Ag$_2$Pt$_5$Pd in Immm
functional: HSE
unit-cell volume (Z = 2): 248.2 Å³

Hg$_3$La$_2$Ca in P4/mmm
functional: BEEF-vdW
unit cell volume (6 atoms): 181.2 Å³